DFT results

formula; space group; case; functional; remark; result
tetragonal MoSnO4; #109; neutral Sn vacancy defect, Sn-rich; r2SCAN; -; "unrelaxed formation energy 6.57 eV; change of net moment -4 μB"
C7H5FO2; P21/c; -; HSE06; -; "calculated least direct gap 4.49 eV; calculated band gap with spin-orbit coupling 4.37 eV"
tetragonal AlInSb2; #122; mobile holes (h⁺); HSE06 with spin–orbit coupling; -; highest power factor over relaxation time (with a coefficient of at least 100 microvolt per K, 900 K) 29 ×10¹⁰ W/(m K² s)
monoclinic Al2GaInN4; #12; -; HSE06; doubtful; hole mass (harmonic mean over directions) 0.860 m_e
rhombohedral SbInF6; #148; -2.25% biaxial strain in the (0001) plane, other dimensions held; HSE06; doubtful: it relaxed to a cell whose proportions differ from the given one's by over 8%; calculated band gap 4.30 eV
orthorhombic Zn3MgSr2; #69; -; r2SCAN; -; formation energy -0.15 eV/atom
V2Ni3Pt4; C2/m; -; r2SCAN; -; "absorption of a small sphere in water (400 to 700 nm) 7.2 μm²/μm³; absorption of a small sphere in water (700 to 1350 nm) 2.4 μm²/μm³"
orthorhombic Au3Pt3Mn2; #47; -; MACE-MPA-0 (machine-learned potential); -; bulk modulus 169 GPa
trigonal Sn3AmI8; #156; -; r2SCAN+rVV10; -; "energy above hull 8 meV/atom; cohesive energy 2.85 eV/atom; density 5.44 g/cm³; formation energy with spin-orbit coupling -0.760 eV/atom"
CaGe2O5; P-1; -; HSE06; doubtful: two programs disagree under PBEsol; shortest distance from Ge to its first shell of neighbours 1.745 Å
monoclinic HgCu2SiTe2Se2; #5; N at the Se position, in the growth that favours it most; r2SCAN+rVV10 with HSE06 band edges; -; "formation energy with Fermi level at valence band top (charge 0) 3.31 eV; formation energy with Fermi level at valence band top (charge -1) 3.33 eV"
monoclinic PaLiRbTe4; #11; -; r2SCAN+rVV10; -; "nearest neighbours (Li–Te) 2.61 Å; nearest neighbours (Pa–Te) 2.94 Å; nearest neighbours (Rb–Te) 3.58 Å"